With optPBE-vdW, we obtain for a titanium atom occupying a hafnium lattice site in Hf2Zr7 (space group P-62m) (1 in 6) a mean density of states in a window of roughly ±0.4 eV centred on EF of 1.204 states/eV per atom.

With r2SCAN+SOC, we obtain for an indium atom occupying an aluminum lattice site in Sc2Pd3Al (space group P-3m1) (1 in 8) a mean density of states in a window of roughly ±0.4 eV centred on EF of 0.527 states/eV per atom.

With hybrid DFT (HSE06), we obtain for La4BiAsPTe (space group P2/m) a mean density of states in a window of roughly ±0.4 eV centred on EF of 0.280 states/eV per atom and a formation energy referenced to the P2/m phases of La4BiAs2Te and La4BiP2Te of 0.281 meV per atom.

Calculations on a neutral W vacancy (site 2 of 3) in NbW3S3Se5 (space group Cm) (24-atom cell) with rVV10 (remark: doubtful: the cell, or its vacuum, may be too small for this result) yield a mean density of states in a window of roughly ±0.4 eV centred on EF of 0.198 states/eV per atom.